crystal	space group	system	functional	WF [eV]
Ca2Pd3Zn	R-3m	(20-25) surface	r²SCAN	3.14